DFT results

1. VBSe3 in R-3: r2SCAN with spin–orbit coupling orbital magnetic moment of vanadium with spins along c -0.036 μB, orbital magnetic moment of selenium with spins along c 0.004 μB, local orbital moment on V for spin quantisation along the a axis -0.024 μB
2. orthorhombic RuAs₂(010)/orthorhombic SiSe₂(110) heterointerface: r2SCAN+rVV10 with HSE06 band edges ΔE_v (RuAs₂ relative to SiSe₂) 1.12 eV, ΔE_c (RuAs₂ relative to SiSe₂) -0.543 eV
3. Ga4Al2N5P in Cm, neutral Ga-on-Al antisite (next to 4 N), 36-atom cell: hybrid DFT (HSE06) calculated width of the largest electronic gap close to E_F 0.922 eV, calculated energy gap between occupied and unoccupied states 0.922 eV
4. Zr₃Cu₄Ge₂ in P6̄2m: DFT (r2SCAN) reflectance at 450 nm 50 %, reflectance at 550 nm 50 %, reflectance at 633 nm 52 %, reflectance at 650 nm 52 %
5. COS (carbonyl sulphide) in R3m: HSE06+D3 volume 22.9 Å3/atom
6. La₃SbTe₂ in Immm: r2SCAN+rVV10 K_0 59 GPa
7. Sr2AgInP2H2 in P-4m2: DFT (r2SCAN) band strength A of the most intense infrared absorption 5509 km/mol per formula unit, total integrated infrared absorption intensity per unit volume 82.53 km/mol per Å³, IR intensity ratio I_max/ΣI 43 %, highest zone-centre vibrational wavenumber excluding the longitudinal-optical (LO) shift 899 cm^-1
8. YZnSbO in P4/nmm: DFT (r2SCAN) averaged Y self-IFC 157 N/m, averaged Zn self-IFC 71 N/m, averaged Sb self-IFC 106 N/m, averaged O self-IFC 149 N/m
9. Ba₂RhPt₄Sb₃ in P4̄m2: r2SCAN with spin–orbit coupling magnetic anisotropy energy density -0.75 MJ/m³, magnetocrystalline anisotropy (MCA) -1.1 meV per magnetic atom, spin-only magnetisation 0.06 T
10. Cu2FeF9 in P-3m1: r2SCAN+U average atomic basin volume of copper from Bader analysis 6.9 Å3, average atomic basin volume of iron from Bader analysis 6.9 Å3, average atomic basin volume of fluorine from Bader analysis 14.3 Å3
11. Ti2VO4 in Fdd2: HSEsol site magnetic moment (max.) 1.93 μB, saturation magnetisation μ_0M_s 0.16 T, energy advantage of parallel spin alignment over the best alternative arrangement 6 meV per magnetic atom
12. K2BaGeSe4 in I-42m: r2SCAN+rVV10 calculated band gap E_g 2.07 eV
13. C₃₂H₃₆Al₂Cl₂CrN₂S₂ in P1̄: r2SCAN+rVV10 shifted to the HSE06 gap RI (long-wavelength limit) 1.75, electronic part of the relative permittivity (ε_el) 3.07, refractive index at a wavelength of 589 nm 1.79, birefringence in the long-wavelength limit 0.215, double refraction for 589 nm light 0.240, Abbe number (ν_d) 28
14. NaHSe₂ in P1: DFT (r2SCAN) minimum hydrogen–selenium bond distance d_min 1.49 Å, Se–Se nearest-neighbor distance 2.38 Å, minimum sodium–selenium bond distance d_min 2.88 Å
15. Zr4Ir4Si3Ge in Pm, -4.5% uniaxial strain along [100]: hybrid DFT (HSE06) volume 15.7 Å3/atom
16. SrF2 in P-62m: DFT (r2SCAN) root-mean-square displacement of strontium along the c axis at 298 K 0.090 Å, u_rms,⊥c(Sr, 298 K) 0.085 Å, root-mean-square displacement of fluorine along the c axis at 298 K 0.106 Å, u_rms,⊥c(F, 298 K) 0.107 Å
17. ScSb3Te6 in R-3m: r2SCAN+rVV10 exfoliation energy 18.5 meV Å⁻², exfoliation energy E_exf 58 meV/atom, exfoliation energy E_exf referenced to a more stable stacking sequence 18.7 meV Å⁻²
18. InGa₂P₃ in Imm2: PET-OMAD-S (machine-learned potential) Debye temperature derived from elastic moduli 345.1 K
19. Y₃Pt₂Sn₃ in P6̄2m: DFT (r2SCAN) colour parameter L* 77, a* value 6, color parameter b* -1, CIELAB chroma 6
20. C2/c iron(II) metasilicate clinopyroxene: r2SCAN+U mean Bader charge on iron atoms 1.50 e, mean Bader charge on silicon atoms 3.33 e, mean Bader charge on oxygen atoms -1.61 e
21. ordered Mg₀.₈Cd₀.₂O in C2/m: DFT (PBEsol) (remark: doubtful) directional harmonic mean hole mass ⟨1/m_h*⟩⁻¹ 1.954 m₀
22. CrCo₃Sb₄ in P3̄m1, spiral order, spins rotating in 120° steps: DFT (PBEsol) calculated band gap E_g 0.00 eV
23. TaVO5 in Pnma: r2SCAN shifted to the HSE06 gap RI (long-wavelength limit) 2.04, electronic part of the relative permittivity (ε_el) 4.15, refractive index at a wavelength of 589 nm 2.12, birefringence in the long-wavelength limit 0.019, double refraction for 589 nm light 0.018, Abbe number (ν_d) 17
24. Ba₂Cu₄Zn₅ in C2/m: DFT (r2SCAN) average atomic basin volume of barium from Bader analysis 27.3 Å3, average atomic basin volume of copper from Bader analysis 17.5 Å3, average atomic basin volume of zinc from Bader analysis 19.7 Å3
25. a-Zr₀.₇₇Nb₀.₂₃O₂.₁₁₅: r2SCAN+rVV10 (remark: a learned potential made the glass) density 5.28 g/cm³
26. Zn₂(SO₃)(SO₄) in P1̄: DFT (r2SCAN) single-axis rms displacement u_rms (Zn, 0 K) 0.046 Å, single-axis rms displacement u_rms (S, 0 K) 0.045 Å, single-axis rms displacement u_rms (O, 0 K) 0.063 Å
27. NiPt₃Ge₄ in Pm: DFT (r2SCAN) bandgap calculated with spin–orbit coupling (SOC) 0.00 eV
28. Ruddlesden–Popper Na₂La₂Ti₃O₁₀, n-type carriers: HSE06 with spin–orbit coupling S (300 K, doping 1e+18 cm⁻³) -466 μV K⁻¹, S (300 K, doping 1e+19 cm⁻³) -268 μV K⁻¹, S (300 K, doping 1e+20 cm⁻³) -80 μV K⁻¹
29. ScIr₅ in Cmmm: DFT (r2SCAN) absorption cross section per unit volume of a small sphere in water from 400 to 700 nm 8.9 μm²/μm³, absorption cross section per unit volume of a small sphere in water from 700 to 1350 nm 3.1 μm²/μm³
30. Cu₃AlTe₄ in I4̄2m: BEEF-vdW magnetic moment per atom 0.00 μ_B/atom
31. RbLaCdTe₃ in Cmcm: r2SCAN+rVV10 shifted to the HSE06 gap calculated absorption onset energy minus bandgap 0.19 eV, photon energy at which the direct absorption coefficient reaches 10 μm⁻¹ 2.95 eV, direct absorption coefficient at 589 nm 0.00 per μm, limiting efficiency of a 0.5-micrometre-thick solar cell based on the direct absorption spectrum 10.8 %
32. ordered Mg₀.₂Cd₀.₈O in P3m1: DFT (r2SCAN) ε_∞ (r2SCAN) 6.12